{"formula": "(100) W₂Al₅ surface", "sg": "No. 127", "case": "18.2 Å thick", "xc": "HSE06", "theoretical E_gap [eV]": 0.00}
{"formula": "MnS2O6F2", "sg": "P-3", "xc": "GW (G₀W₀@r2SCAN)", "theoretical E_gap [eV]": 7.80}